Calculated properties

Rb<sub>2</sub>Al<sub>2</sub>P<sub>2</sub>S<sub>9</sub> (Pmn2<sub>1</sub>) | r²SCAN+rVV10 | mean atomic volume 26.8 Å³/atom
ordered Sn<sub>0.25</sub>Si<sub>0.75</sub> (R-3m), biaxial ε<sub>∥</sub> = +1.5%, (0001) plane | DFT (r2SCAN) | mean atomic volume 24.1 Å³/atom
Sr<sub>2</sub>FeH<sub>6</sub> (strontium iron hydride) (Fm-3m) | DFT (r2SCAN) | mean atomic volume 11.3 Å³/atom
Cu<sub>3</sub>AsTe<sub>2</sub>Se<sub>2</sub> (C2), uniaxial [001] strain of +3% | DFT (r2SCAN) | mean atomic volume 24.0 Å³/atom
intermetallic TaCu (R-3m) | PET-MAD-S 1.6 (machine-learned potential) | mean atomic volume 15.2 Å³/atom
Sc2MnAuC (P4/mmm) | optPBE-vdW (remark: not the ground state) | mean atomic volume 15.9 Å³/atom
Pb2ZrO2Se2 (I4/mmm), +2% uniaxial strain along [110] | DFT-PBEsol | mean atomic volume 20.2 Å³/atom
Na<sub>4</sub>SnS<sub>4</sub> (sodium tin sulfide) (P-42<sub>1</sub>c) | DFT (r2SCAN) | mean atomic volume 23.7 Å³/atom
Zr<sub>4</sub>SiC<sub>2</sub>Sb (P-6m2) | DFT (r2SCAN) | mean atomic volume 17.1 Å³/atom
CsTl<sub>3</sub>Mn<sub>2</sub>Sn<sub>2</sub>Te<sub>8</sub> (P222) | r²SCAN+rVV10 | mean atomic volume 33.5 Å³/atom
CdZnSSe (Pmm2), biaxial ε<sub>∥</sub> = +2.4%, (001) plane | optPBE-vdW | mean atomic volume 25.4 Å³/atom
Ga<sub>3</sub>AlP<sub>2</sub>SbAs (P1), under an applied pressure of 2 GPa | hybrid DFT (HSE06) | mean atomic volume 22.4 Å³/atom
Ge<sub>2</sub>BiGaSe<sub>5</sub> (Cm) | PET-OMat-S (machine-learned potential) | mean atomic volume 29.1 Å³/atom
Ba<sub>8</sub>AsP<sub>3</sub>Br<sub>4</sub> (R-3m) | r²SCAN+rVV10 | mean atomic volume 37.1 Å³/atom
NaCa<sub>4</sub>Mg<sub>2</sub>ScS<sub>8</sub> (C2/m) | DFT (r2SCAN) | mean atomic volume 20.9 Å³/atom
LaGdH2I4 (P-6m2) | r²SCAN+rVV10 | mean atomic volume 28.5 Å³/atom
intermetallic NiRh<sub>2</sub>Zn<sub>3</sub> (P-3m1) | DFT (r2SCAN) | mean atomic volume 12.8 Å³/atom
Al4GeSb2Te (I-42m) | DFT (LDA) | mean atomic volume 27.1 Å³/atom
Zn3BeSe4 (I-42m) | r²SCAN+rVV10 | mean atomic volume 20.9 Å³/atom
intermetallic BaAu<sub>3</sub>Bi<sub>3</sub> (Pmmn) | DFT (r2SCAN) | mean atomic volume 28.1 Å³/atom
ordered Sn<sub>0.5</sub>Ge<sub>0.4</sub>Si<sub>0.1</sub> (Cm) | optB88-vdW | mean atomic volume 30.1 Å³/atom
NaHg2InS4 (I-42m) | r²SCAN+rVV10 | mean atomic volume 25.9 Å³/atom
Ba<sub>2</sub>SrMoO<sub>6</sub> (barium strontium molybdenum oxide) (P2<sub>1</sub>/c) | DFT (r2SCAN) | mean atomic volume 15.8 Å³/atom
ZnPtO<sub>2</sub> (zinc platinum oxide) (Pbcm) | DFT (r2SCAN) | mean atomic volume 11.9 Å³/atom